DFT results

| Crystal | Symmetry | Case | Functional | Remark | Result | lab value |
|---|---|---|---|---|---|---|
| AgCuAl2Te4 | I-4, tetragonal | holes | HSE06 + spin-orbit coupling | - | thermoelectric power (TEP) at 600 K with doping of 1e+18 per cubic centimetre 571 uV/K; thermoelectric power (TEP) at 600 K with doping of 1e+19 per cubic centimetre 374 uV/K; thermoelectric power (TEP) at 600 K with doping of 1e+20 per cubic centimetre 193 uV/K; thermoelectric power (TEP) at 600 K with doping of 1e+21 per cubic centimetre 72 uV/K | - |
| titanium | R-3m, rhombohedral | - | PBEsol | - | computed band gap Eg 0.00 eV | Ti (P63/mmc): band gap 0 eV (a metal, no gap) |
| CuMgInTe3 | Cm, monoclinic | - | r2SCAN | - | powder SHG coefficient 86.3 pm/V; largest nonlinear optical coefficient d with fundamental and second harmonic polarised in the same direction 144 pm/V; Miller's ratio 0.208 pm/V | - |
| KNaPtP2 | Cmcm, orthorhombic | - | r2SCAN | - | elastic tensor component C44 26.8 GPa; elastic tensor component C55 8.7 GPa; elastic tensor component C66 19.3 GPa | - |
| KTl2RuBr8 | P2/m, monoclinic | - | r2SCAN+rVV10 | - | ε2 at 0.5 eV excluding the intraband (Drude) term 5.5; ε2 at 0.75 eV excluding the intraband (Drude) term 7.5; ε2 at 1 eV excluding the intraband (Drude) term 5.3; ε2 at 1.25 eV excluding the intraband (Drude) term 3.4; ε2 at 1.5 eV excluding the intraband (Drude) term 2.8; ε2 at 2 eV excluding the intraband (Drude) term 2.2 | - |
| TlZnAsO4 | P21, monoclinic | - | r2SCAN | - | elastic shear modulus 17.3 GPa; Young's modulus 45.6 GPa; Poisson's ratio 0.32; density ρ 6.02 g/cm^3; K 41.5 GPa; universal elastic anisotropy index 0.56 | - |
| Na2Ni(C3H2O3N3)4·6H2O | P-1, triclinic | - | r2SCAN+rVV10 | - | volume 9.1 Å^3/atom | - |
| ZnSe(110) [F-43m] with a CaSnO3(10-14) [R-3] overlayer | - | - | r2SCAN+rVV10 | - | ideal work of separation (W_sep) 1.06 J/m²; shortest interatomic distance across the interface 1.95 Å; dipole potential step across the interface -0.455 eV | - |
| C7H7NO3S | P-1 | - | r2SCAN+rVV10 | - | E above hull 417 meV atom⁻¹; E_coh per atom 4.70 eV per atom; density ρ 1.68 g/cm^3 | - |
| Pd2AgSn2 | P-3m1 | (10-10) surface, 7.8 Å film | r2SCAN | - | density of states N(E) averaged over approximately EF ± 0.2 eV 0.364 states/eV per atom | - |
| Rb2CuI3 | C2/c | - | r2SCAN+rVV10 | - | first-neighbor distance r(Cu–I) 2.52 Å; first-neighbor distance r(Rb–I) 3.59 Å | - |
| Zn2TiWO6 | R3, rhombohedral | - | r2SCAN+U | - | Vzz at the Ti nucleus -0.41 ×10²¹ V/m²; EFG asymmetry parameter η at the Ti site 0.00; Ti quadrupolar coupling constant CQ (absolute value) 2.46 MHz; highest ν_NQR(Ti) 0.527 MHz; Vzz at the W nucleus 32.2 ×10²¹ V/m²; EFG asymmetry parameter η at the W site 0.00 | - |
| Ag2SeO4(001) [Fddd] with an Ag(111) [Fm-3m] overlayer | - | - | r2SCAN+rVV10 | this method failed a lab check: work of separation | ideal work of separation (W_sep) 1.18 J/m² | - |
| TiRh2Pd | P4/mmm, tetragonal | - | r2SCAN | - | Vzz at the Ti nucleus -0.55 ×10²¹ V/m²; EFG asymmetry parameter η at the Ti site 0.00; Ti quadrupolar coupling constant CQ (absolute value) 3.29 MHz; highest ν_NQR(Ti) 0.705 MHz; Vzz at the Rh nucleus -3.69 ×10²¹ V/m²; EFG asymmetry parameter η at the Rh site 0.31 | - |
| Pt2AgIn2 | P4/mbm, tetragonal | - | r2SCAN | - | Vzz at the Ag nucleus 10.0 ×10²¹ V/m²; EFG asymmetry parameter η at the Ag site 0.00; Vzz at the In nucleus 11.3 ×10²¹ V/m²; EFG asymmetry parameter η at the In site 0.80; In quadrupolar coupling constant CQ (absolute value) 211 MHz; highest ν_NQR(In) 33.2 MHz | - |
| SrNi2Ga3 | Cmcm | - | r2SCAN | - | average Sr Bader charge 1.31 e; average Ni Bader charge -0.47 e; average Ga Bader charge -0.12 e | - |
| indium(III) bromide | R-3, rhombohedral | - | HSE06 | - | computed minimum direct energy gap 3.85 eV; computed energy gap including spin-orbit interaction 3.68 eV; computed lowest direct bandgap including spin-orbit interaction 3.70 eV | - |
| α-antimony telluride | - | +1.2% shear strain between [1-100] and [11-20] | MACE-MPA-0+D3(BJ) (machine-learned potential) | - | lowest optical-branch frequency at the BZ center (negative for an imaginary mode) 55.34 cm^-1 | - |
| La2Co4Cu5Ag | Pmmm, orthorhombic | - | r2SCAN | - | volume 15.7 Å^3/atom | - |
| RhZnSn4 | I4/mcm, tetragonal | - | r2SCAN | - | computed band gap Eg 0.00 eV | - |
| LaPdBi | P63mc | - | r2SCAN+rVV10 | - | reflectance at a wavelength of 450 nm 44 %; reflectance at a wavelength of 550 nm 57 %; reflectance at a wavelength of 633 nm 55 %; reflectance at a wavelength of 650 nm 54 % | - |
| α-osmium tetraphosphide | P21/c, monoclinic | - | r2SCAN + spin-orbit coupling | - | magnitude of the valence-band spin splitting 0.00 meV; k-linear spin-splitting coefficient of the valence band 0.00 eV Å; conduction band spin-splitting energy 0.00 meV; linear spin-splitting coefficient of the conduction band 0.00 eV Å | - |
| In4BiTe2 | C2/m, monoclinic | - | r2SCAN+rVV10 | - | computed energy gap including spin-orbit interaction 0.00 eV | - |
| non-crystalline Al0.5N0.5 | - | Ge-on-Al substitution (GeAl) | HSE06 | this method missed its lab check in oxides; a learned potential made the glass; only 2 of 6 sites gave a value | site-to-site standard deviation of the vertical transition level (+1 → 0) relative to the valence band maximum 0.14 eV | - |
| Ti3SiC2/GaAs(001) stack | - | - | r2SCAN with HSE06 band edges | this method failed a lab check: a barrier's change between two contacts on one III–V crystal; this method failed a lab check: a barrier's change between two nitrides or other such compounds on Si or Ge | barrier height ΦBn 0.382 eV; barrier height ΦBp 0.843 eV | - |
| Ba2PtSn3 | Pmm2 | - | r2SCAN | - | elastic shear modulus 20.8 GPa; Young's modulus 53.8 GPa; Poisson's ratio 0.29; density ρ 6.89 g/cm^3; K 40.6 GPa; universal elastic anisotropy index 0.54 | - |
| Tl2GaPaCl8 | P2/m, monoclinic | - | r2SCAN+rVV10 | - | first-neighbor distance r(Pa–Cl) 2.55 Å; first-neighbor distance r(Ga–Cl) 2.80 Å; first-neighbor distance r(Tl–Cl) 2.91 Å | - |
| TiSb3S8 | R-3m | - | r2SCAN+rVV10 | - | number of electrons in occupied 3d states per Ti atom 2.6; DOS-weighted average of E − EF over occupied Ti 3d states -2.81 eV; number of electrons in occupied 5s states per Sb atom 1.7; DOS-weighted average of E − EF over occupied Sb 5s states -9.62 eV; number of electrons in occupied 5p states per Sb atom 2.4; number of electrons in occupied 3p states per S atom 4.5 | - |
| Hf2Ti3Ga4 | P21/c, monoclinic | - | r2SCAN | - | largest on-site spin moment (sphere-integrated) 0.89 μ_B; energy of the lowest competing magnetic order relative to the lowest altermagnetic order -62 meV per magnetic atom | - |
| Ag3Mg4F12 | Im-3, cubic | - | r2SCAN | - | volume 12.3 Å^3/atom | - |
| Zn2FeAl3O8 | R-3m | (01-15) surface, ending in half a plane of Al over 2 O | r2SCAN+U | - | surface energy σ 1.94 J/m² | - |
| B2TeO6 | P-1, triclinic | - | r2SCAN+rVV10 | - | elastic shear modulus 42 GPa; Young's modulus 100 GPa | - |